Computed values

Q: What does r2SCAN give for monoclinic iron digermanide (C2/m, monoclinic)?
A: The elastic constant (C46) is 7.3 GPa.

Task: estimate the r2SCAN result for monoclinic Sr<sub>2</sub>Ni<sub>5</sub>Ge<sub>4</sub> (C2/m, monoclinic).
Answer: elastic constant (C46) -10.6 GPa

Q: What does r2SCAN give for orthorhombic ScHf<sub>2</sub>Pd<sub>4</sub>Si<sub>4</sub> (Immm, orthorhombic)?
A: The elastic constant (C44) is 82.9 GPa, the elastic constant (C55) is 83.8 GPa and the elastic constant (C66) is 96.9 GPa.

Q: What does r2SCAN give for DyPt2Ge2 (P4/nmm)?
A: The elastic constant (C11) is 178 GPa, the elastic constant (C12) is 107 GPa, the elastic constant (C13) is 143 GPa, the elastic constant (C33) is 181 GPa, the elastic constant (C44) is 36.4 GPa and the elastic constant (C66) is 4.0 GPa.

Q: What does r2SCAN give for cubic Pd<sub>3</sub>Ag<sub>2</sub>S (P4<sub>1</sub>32, cubic)?
A: The elastic constant (C11) is 146 GPa, the elastic constant (C12) is 113 GPa and the elastic constant (C44) is 29.5 GPa.

Q: What does r2SCAN give for half-Heusler LuAuSn?
A: The elastic constant (C11) is 149 GPa, the elastic constant (C12) is 69.1 GPa and the elastic constant (C44) is 57.5 GPa.

Task: estimate the r2SCAN result for orthorhombic Nb<sub>3</sub>ZnN (Cmcm, orthorhombic).
Answer: elastic constant (C11) 307 GPa, elastic constant (C12) 190 GPa, elastic constant (C13) 160 GPa, elastic constant (C22) 291 GPa, elastic constant (C23) 127 GPa and elastic constant (C33) 369 GPa

Q: What does r²SCAN+rVV10 give for C9H12LiNO3 (P-1, No. 2)?
A: The elastic constant (C44) is 2.2 GPa, the elastic constant (C55) is 10.4 GPa, the elastic constant (C66) is 2.4 GPa, the elastic constant (C14) is -1.4 GPa, the elastic constant (C15) is -3.2 GPa and the elastic constant (C16) is -0.2 GPa.